[r2SCAN+U] Co2WCl7 in Pm: unit cell volume = 562.8 Å³, number of atoms in the cell = 20
[GGA-PBEsol] Ti2CSi MAX phase: unit cell volume = 100.9 Å³, number of formula units Z = 2
[r²SCAN] Rb2LiTeH in P4/mmm, #123: volume of the conventional unit cell (Z = 1) = 151.7 Å³
[GGA-PBEsol] SnHgS2 in P-3m1, #164: unit-cell volume = 100.6 Å³, number of formula units Z = 1
[SCAN+rVV10] pyrite-type PdN2: volume of the conventional unit cell = 117.3 Å³, number of formula units Z = 4, volume per atom = 9.774 Å³
[MACE-MPA-0 (machine-learned potential)] Nb8V2Mo in C2/m, #12: volume of the unit cell (Z = 2) = 377.7 Å³
[GGA-PBE] Hf6W6BiSb3 in R3: volume of the unit cell (hexagonal axes) = 917.4 Å³, number of formula units Z = 3
[LDA] Ga3AlN4 in Cm: volume of the unit cell = 174.2 Å³, number of formula units Z = 2
[r²SCAN] NaCa3OsO6 in R-3c: unit cell volume (hexagonal axes, Z = 6) = 827.6 Å³, volume per atom = 12.54 Å³
[GGA-PBEsol] Al3AsSb2 in Imm2: cell volume (Z = 2) = 324.4 Å³
[r2SCAN+rVV10] AgNbSe2 in P-6m2, #187: volume of the unit cell (Z = 1) = 85.84 Å³
[CHGNet 0.3.0 (machine-learned potential)] K2NiF4-type Ca2GeO4 in I4/mmm: unit cell volume (Z = 2) = 169.6 Å³
[GGA-PBEsol] Co2PtNiAl4 in P4/mmm, #123: cell volume = 97.10 Å³, number of formula units Z = 1
[r²SCAN] NbVB6 in Cm, #8: unit cell volume (Z = 2) = 134.7 Å³
[r²SCAN] Mg3ZnBi2Sb2N8 in P1: cell volume (16 atoms) = 239.3 Å³, volume per atom = 14.96 Å³
[MACE-MPA-0 (machine-learned potential)] SrAs2O6 in P63/mcm: cell volume V = 233.9 Å³, number of atoms in the cell = 18, volume per atom = 12.99 Å³
[vdW-DF2] SnPbTi2O6 in I4mm, #107: cell volume V = 296.9 Å³, number of atoms in the cell = 20
[MACE-MPA-0 (machine-learned potential)] HfZr3Si4Se4 in I4mm, #107 (remark: doubtful: it relaxed to a cell whose proportions differ from the given one's by over 8%): cell volume = 443.1 Å³, number of atoms in the cell = 24
[LDA] LaPtSi3 in Fmm2, #42: conventional cell volume (Z = 4) = 355.3 Å³, volume per atom = 17.77 Å³
[r²SCAN] HfNb3CN2 in Imm2, #44: volume of the conventional unit cell = 175.0 Å³, number of atoms in the cell = 14, volume per atom = 12.50 Å³
[r²SCAN] SrO2 in I4/mmm, #139: volume of the conventional unit cell = 83.55 Å³, number of atoms in the cell = 6
[GGA-PBE] Cs2SrV4O12 in P4/mmm: unit-cell volume = 363.0 Å³, number of atoms in the cell = 19
[r²SCAN] Y2ZnIn3 in P6_3/mmc, #194: cell volume = 288.1 Å³, number of formula units Z = 2, volume per atom = 24.01 Å³
[r²SCAN] Mn2ZrAl in Fm-3m, #225: unit cell volume (16 atoms) = 257.9 Å³
[MEAM (force field)] omega-Ti: unit cell volume (3 atoms) = 53.25 Å³, volume per atom = 17.75 Å³
[HSE06+D3] Cs4Li3MgAsTe3 in C2/m, #12: conventional cell volume (Z = 4) = 1497 Å³
[r²SCAN] Hg4SSe3 in R3m: unit cell volume (hexagonal axes) = 687.6 Å³, number of atoms in the cell = 24, volume per atom = 28.65 Å³
[r2SCAN+U] ilmenite-type MnTiO3: unit-cell volume (hexagonal axes) = 327.3 Å³, number of formula units Z = 6
[PBE+U] KGd3F10 in Fm-3m, #225: cell volume V = 1684 Å³, number of formula units Z = 8
[HSE] V5ZnC2 in Immm: unit-cell volume = 178.1 Å³, number of atoms in the cell = 16
[r2SCAN+rVV10] NaPbSbTe3 in Pmn2_1, #31: cell volume V = 387.5 Å³, number of formula units Z = 2, volume per atom = 32.29 Å³
[GGA-PBEsol] Mg4AuZn3 in R-3m, #166: unit cell volume (hexagonal axes, Z = 3) = 413.4 Å³